Formula	Space group	Functional	Result	experimental value
orthorhombic Li4SnSe4	Pnma	r2SCAN+rVV10	theoretical band gap 2.06 eV	-
monoclinic magnesium metasilicate (MgSiO3)	Cm	PBEsol	lattice constant a 12.18 Å; lattice constant b 2.813 Å; lattice constant c 5.988 Å; density 3.366 g/cm³; mean distance to the nearest neighbour 1.744 Å; β of the conventional cell 105.0 °	MgSiO3 (enstatite, Pbca): density 3.2 g/cm³ (approximate value)